Calculations on Ba3La7Cr7Ti3O30 in P1 with r2SCAN+U yield an effective DOS N$_v$ (T = 300 K) of 7e+20 cm^-3, a valence-band separation E$_{v1}$ − E$_{v2}$ within the VBM spin channel of 0.00 eV and an energy separation between the spin-up and spin-down valence-band maxima of 0.02 eV.

With r2SCAN, we obtain for Rb3TaF7 in Cm an effective DOS N$_v$ (T = 300 K) of 1.3e+21 cm^-3.

Calculations on K3MnF6 in P21/c with r2SCAN+U yield an effective DOS N$_v$ (T = 300 K) of 1.1e+21 cm^-3, a valence-band separation E$_{v1}$ − E$_{v2}$ within the VBM spin channel of 0.00 eV and an energy separation between the spin-up and spin-down valence-band maxima of 2.27 eV.

With r2SCAN, we obtain for orthorhombic PuNpY$_2$O$_8$ in Pmmm an effective DOS N$_v$ (T = 300 K) of 5.6e+19 cm^-3, a valence-band separation E$_{v1}$ − E$_{v2}$ within the VBM spin channel of 0.18 eV and an energy separation between the spin-up and spin-down valence-band maxima of 0.98 eV.

Calculations on monoclinic VNbAcO$_6$ in C2 with r2SCAN+U yield an effective DOS N$_v$ (T = 300 K) of 1.1e+21 cm^-3, a valence-band separation E$_{v1}$ − E$_{v2}$ within the VBM spin channel of 1.46 eV and an energy separation between the spin-up and spin-down valence-band maxima of 1.43 eV.

With r2SCAN+rVV10, we obtain for orthorhombic CuRb$_3$Cl$_5$ in Ibam an effective DOS N$_v$ (T = 300 K) of 1.5e+20 cm^-3, a valence-band separation E$_{v1}$ − E$_{v2}$ within the VBM spin channel of 0.00 eV and an energy separation between the spin-up and spin-down valence-band maxima of 0.15 eV.

With r2SCAN+U, we obtain for triclinic Ti$_2$Cr$_3$Mn$_3$O$_{16}$ in P1 an effective DOS N$_v$ (T = 300 K) of 4.1e+20 cm^-3, a valence-band separation E$_{v1}$ − E$_{v2}$ within the VBM spin channel of 0.05 eV and an energy separation between the spin-up and spin-down valence-band maxima of 0.88 eV.

Calculations on spinel cadmium selenochromite with r2SCAN yield an effective DOS N$_v$ (T = 300 K) of 1.8e+20 cm^-3, a valence-band separation E$_{v1}$ − E$_{v2}$ within the VBM spin channel of 0.00 eV and an energy separation between the spin-up and spin-down valence-band maxima of 0.11 eV.

Calculations on tetragonal CrLuO$_4$ in I4$_1$22 with r2SCAN+U yield an effective DOS N$_v$ (T = 300 K) of 7.2e+20 cm^-3, a valence-band separation E$_{v1}$ − E$_{v2}$ within the VBM spin channel of 0.00 eV and an energy separation between the spin-up and spin-down valence-band maxima of 2.06 eV.

With r2SCAN+U, we obtain for InCrO3 in R-3 an effective DOS N$_v$ (T = 300 K) of 2.6e+20 cm^-3, a valence-band separation E$_{v1}$ − E$_{v2}$ within the VBM spin channel of 0.13 eV and an energy separation between the spin-up and spin-down valence-band maxima of 1.48 eV.

With r2SCAN+rVV10, we obtain for CeOI in P4/nmm an effective DOS N$_v$ (T = 300 K) of 5.5e+20 cm^-3, a valence-band separation E$_{v1}$ − E$_{v2}$ within the VBM spin channel of 0.00 eV and an energy separation between the spin-up and spin-down valence-band maxima of 2.37 eV.

Calculations on MnY2Li3S6 in No. 2 with r2SCAN yield an effective DOS N$_v$ (T = 300 K) of 6.8e+19 cm^-3, a valence-band separation E$_{v1}$ − E$_{v2}$ within the VBM spin channel of 0.68 eV and an energy separation between the spin-up and spin-down valence-band maxima of 0.54 eV.

With r2SCAN+U, we obtain for Cd(VO)2(PO4)2 in Fdd2 an effective DOS N$_v$ (T = 300 K) of 4.6e+20 cm^-3, a valence-band separation E$_{v1}$ − E$_{v2}$ within the VBM spin channel of 0.00 eV and an energy separation between the spin-up and spin-down valence-band maxima of 1.36 eV.

Calculations on monoclinic PuHgLi$_2$Cl$_8$ in P2/m with r2SCAN+rVV10 yield an effective DOS N$_v$ (T = 300 K) of 1.7e+20 cm^-3, a valence-band separation E$_{v1}$ − E$_{v2}$ within the VBM spin channel of 0.16 eV and an energy separation between the spin-up and spin-down valence-band maxima of 0.22 eV.

With r2SCAN+U, we obtain for Y2Co2O7 in R-3 an effective DOS N$_v$ (T = 300 K) of 2.6e+20 cm^-3, a valence-band separation E$_{v1}$ − E$_{v2}$ within the VBM spin channel of 0.02 eV and an energy separation between the spin-up and spin-down valence-band maxima of 0.04 eV.

With r2SCAN+rVV10, we obtain for cubic Nb$_4$GaTe$_4$Se$_4$ in F$\bar{4}$3m an effective DOS N$_v$ (T = 300 K) of 2e+20 cm^-3, a valence-band separation E$_{v1}$ − E$_{v2}$ within the VBM spin channel of 0.22 eV and an energy separation between the spin-up and spin-down valence-band maxima of 0.17 eV.

Calculations on orthorhombic PuPO$_4$F in Pnma with r2SCAN yield an effective DOS N$_v$ (T = 300 K) of 1.6e+20 cm^-3, a valence-band separation E$_{v1}$ − E$_{v2}$ within the VBM spin channel of 0.00 eV and an energy separation between the spin-up and spin-down valence-band maxima of 0.73 eV.

Calculations on graftonite-type trimanganese bis(orthophosphate) with r2SCAN+U yield an effective DOS N$_v$ (T = 300 K) of 2.4e+20 cm^-3, a valence-band separation E$_{v1}$ − E$_{v2}$ within the VBM spin channel of 0.00 eV and an energy separation between the spin-up and spin-down valence-band maxima of 0.24 eV.

Calculations on NaZr2TiF11 in C2/m with r2SCAN+U yield an effective DOS N$_v$ (T = 300 K) of 5.3e+20 cm^-3 and a valence-band separation E$_{v1}$ − E$_{v2}$ within the VBM spin channel of 0.06 eV.

With r2SCAN+rVV10, we obtain for Rb3BiNp2Se6 in C2/m an effective DOS N$_v$ (T = 300 K) of 1.3e+20 cm^-3, a valence-band separation E$_{v1}$ − E$_{v2}$ within the VBM spin channel of 0.12 eV and an energy separation between the spin-up and spin-down valence-band maxima of 1.59 eV.

Calculations on Ce2GeCl2 in P-3m1 with r2SCAN+rVV10 yield an effective DOS N$_v$ (T = 300 K) of 4.1e+21 cm^-3, a valence-band separation E$_{v1}$ − E$_{v2}$ within the VBM spin channel of 0.00 eV and an energy separation between the spin-up and spin-down valence-band maxima of 0.32 eV.

With r2SCAN+U, we obtain for triclinic Ca$_2$MgCr$_2$O$_8$·2H$_2$O in P$\bar{1}$ an effective DOS N$_v$ (T = 300 K) of 4e+20 cm^-3, a valence-band separation E$_{v1}$ − E$_{v2}$ within the VBM spin channel of 0.00 eV and an energy separation between the spin-up and spin-down valence-band maxima of 2.18 eV.

With r2SCAN+rVV10, we obtain for orthorhombic NpCdBa$_2$S$_5$ in Cmc2$_1$ an effective DOS N$_v$ (T = 300 K) of 1.1e+20 cm^-3, a valence-band separation E$_{v1}$ − E$_{v2}$ within the VBM spin channel of 0.00 eV and an energy separation between the spin-up and spin-down valence-band maxima of 0.34 eV.

Calculations on triclinic Yb$_2$CoS$_2$O$_{14}$Te$_2$ in P$\bar{1}$ with r2SCAN+U yield an effective DOS N$_v$ (T = 300 K) of 3.9e+20 cm^-3, a valence-band separation E$_{v1}$ − E$_{v2}$ within the VBM spin channel of 0.16 eV and an energy separation between the spin-up and spin-down valence-band maxima of 0.10 eV.